According to HSE06 hybrid DFT, Al8Ir2W(001) [Immm, #71] (5.5 Å film) (remark: doubtful: it includes the strain energy of another functional's geometry) has an E_surf of 2.07 J m⁻². At the r2SCAN meta-GGA level, the (11-20) surface of ZnGe4Te5 [P3m1] shows an E_surf of 0.31 J m⁻². According to DFT (PBEsol), Mg3GeBr3(221) [Pm-3m, #221] has an E_surf of 0.17 J m⁻². At the r2SCAN+SOC level, the (0001) surface of Mg4Pt2Ag [R-3m] (14.2 Å film) (remark: doubtful: it includes the strain energy of another functional's geometry) shows an E_surf of 0.99 J m⁻². According to r2SCAN+rVV10, SnY2Sb(010) [Cmcm, #63] has an E_surf of 0.80 J m⁻². According to r2SCAN meta-GGA, the (10-14) surface of Ba2NiIrO6 [R-3m] has an E_surf of 0.91 J m⁻². At the r2SCAN meta-GGA level, NbNa2RbO4(10-1) [P21/m, #11] (remark: perhaps lowered by a distortion) shows an E_surf of 0.34 J m⁻². According to MACE-MPA-0 (machine-learned potential), Au4Nb(110) [I4/m, #87] (9.0 Å film) has an E_surf of 1.02 J m⁻². At the DFT (PBEsol) level, SnNi2Sb(100) [Pbcm, #57] (7.9 Å film) shows an E_surf of 1.41 J m⁻². At the r2SCAN meta-GGA level, TcUC2(001) [Pnma, #62] (C termination above U) shows an E_surf of 2.34 J m⁻². At the r2SCAN+rVV10 level, the (010) surface of Sc5AsTe5 [C2/m] (ending in Sc5AsTe5 over Sc5AsTe5) shows an E_surf of 0.50 J m⁻². At the r2SCAN meta-GGA level, AuPd4Sc5(101) [P4/mmm, #123] (12.8 Å film) shows an E_surf of 1.64 J m⁻². At the r2SCAN meta-GGA level, the (201) surface of Os7Ga12Al12 [Pm-3] (remark: may be polar) shows an E_surf of 1.46 J m⁻². At the r2SCAN meta-GGA level, ScAg3Sb2S6(0001) [R-3, #148] shows an E_surf of 0.37 J m⁻². According to r2SCAN meta-GGA, SnMnCu2(100) [Fm-3m, #225] has an E_surf of 0.92 J m⁻². According to r2SCAN+rVV10, GeAs2Se4(10-17) [R-3m, #166] (Se termination above GeAs2Se2) has an E_surf of 0.31 J m⁻². At the r2SCAN meta-GGA level, BePd2Li2(0001) [R-3m, #166] shows an E_surf of 0.72 J m⁻². According to r2SCAN meta-GGA, SnPdLaGe(001) [Cmcm, #63] (SnPdLaGe termination above SnPdLaGe) has an E_surf of 0.90 J m⁻². At the r2SCAN meta-GGA level, ZnBaPF(100) [P4/nmm, #129] (ZnBaPF termination above ZnBaPF) shows an E_surf of 0.68 J m⁻². According to HSE06 hybrid DFT, the (100) surface of CaRh2GeP [I4mm] (8.0 Å film) (remark: doubtful: it includes the strain energy of another functional's geometry) has an E_surf of 1.37 J m⁻². According to r2SCAN meta-GGA, Sn2ZnBeAs4(101) [I-4, #82] (remark: may be polar) has an E_surf of 0.84 J m⁻². At the r2SCAN meta-GGA level, the (001) surface of Fe2PdNi6 [C2/m] (7.1 Å film) (remark: doubtful: it includes the strain energy of another functional's geometry) shows an E_surf of 2.73 J m⁻². According to r2SCAN meta-GGA, δ′-niobium nitride(20-21) [P63/mmc, #194] has an E_surf of 2.47 J m⁻². According to PET-OMat-S (machine-learned potential), Bi2PdCs2(010) [Cmcm, #63] (7.6 Å film) has an E_surf of 0.09 J m⁻².